intermetallic Ti3Ir in Immm was studied in r2SCAN meta-GGA, where its imaginary dielectric function ε2 (interband only) at 3 eV equals 16 and its imaginary dielectric function ε2 (interband only) at 5 eV equals 12. La8AuGa2 in C2/m was studied in r2SCAN meta-GGA, where its imaginary dielectric function ε2 (interband only) at 0.5 eV equals 97, its imaginary dielectric function ε2 (interband only) at 0.75 eV equals 64, its imaginary dielectric function ε2 (interband only) at 1 eV equals 47, its imaginary dielectric function ε2 (interband only) at 1.25 eV equals 39, its imaginary dielectric function ε2 (interband only) at 1.5 eV equals 35 and its imaginary dielectric function ε2 (interband only) at 2 eV equals 24.